Computed values

When ordered AlAs0.4Sb0.6 in I-4m2, #119 is calculated with PBEsol, the conduction-band effective mass is 0.13 m0.
When Cs4Pm3BiS8 in R-3m, #166 is calculated with r²SCAN+rVV10, the conduction-band effective mass is 0.58 m0.
When Ra2MnTaO6 in I4/mmm, #139 is calculated with r²SCAN+U, the conduction-band effective mass is 0.52 m0.
We ran r2SCAN on Bi2Si3O9 in P63/m, #176 and found that its conduction-band effective mass is 0.90 m0.
When PbGe4SeTe4 in I4/mmm, #139 is calculated with r2SCAN, the conduction-band effective mass is 0.06 m0.
When AuGeTaO5 in C2/c, #15 is calculated with r2SCAN, the conduction-band effective mass is 0.57 m0.
When Y2Si2S7 in C2/m, #12 is calculated with r2SCAN, the conduction-band effective mass is 0.44 m0.
We ran r²SCAN+rVV10 on Rb2PdP2 in Cmcm, #63 and found that its conduction-band effective mass is 1.20 m0.
When Li2CdSiS2Se2 in Cc, #9 is calculated with r2SCAN, the conduction-band effective mass is 0.24 m0.
When Ga4SnS7 in Pmn21 is calculated with r2SCAN, the conduction-band effective mass is 1.10 m0.
When SrGe2I6 in C2/m, #12 (biaxial ε_∥ = +2%, (001) plane) is calculated with LDA, the conduction-band effective mass is 0.45 m0.
We ran r2SCAN on LaIrO3 in Pnma, #62 and found that its conduction-band effective mass is 2.90 m0.